First-principles data

Q: What does r²SCAN+rVV10 give for Cs2PmSe4U in No. 10?
A: The site-projected moment m(U), neglecting 4f moments is 2.66 μ_B.

Q: What does r2SCAN meta-GGA give for Fe2HfSn in No. 225?
A: The bulk modulus is 131 GPa.

Task: estimate the r²SCAN+SOC result for Cu2ZnSiTeS3 in Cm (remark: The undoped crystal's own electrons and holes change the coefficient by 10 μV/K or more up to 10¹⁸ per cm³ at 900 K, and the second set's often at heavier doping and lower temperature too. Those values hang on the gap, and on giving electrons and holes the same relaxation time. r2SCAN usually makes a gap too narrow. HSE06 gives these bands a gap of 1.84 eV).
Answer: intrinsic conductivity normalised by the scattering time τ along the axis of highest σ at 600 K 0.00015 ×10¹⁸ per Ω m s, intrinsic conductivity normalised by the scattering time τ along the axis of highest σ at 900 K 0.013 ×10¹⁸ per Ω m s, second-largest principal value of intrinsic σ/τ at 600 K 7.2e-05 ×10¹⁸ per Ω m s, second-largest principal value of intrinsic σ/τ at 900 K 0.0055 ×10¹⁸ per Ω m s, relaxation-time-normalized conductivity at 600 K (undoped, third-highest principal value) 5.2e-05 ×10¹⁸ per Ω m s and relaxation-time-normalized conductivity at 900 K (undoped, third-highest principal value) 0.0039 ×10¹⁸ per Ω m s

Task: estimate the r²SCAN+U result for Ba2CoNbO6 in I4/mmm (at 600 K).
Answer: cubic anharmonicity of the forces at classical thermal amplitudes as a percentage of the harmonic term 22, four-phonon scattering as a percentage of all scattering of heat-carrying phonons 16 and percentage of lattice thermal conductivity from wave-like tunnelling 24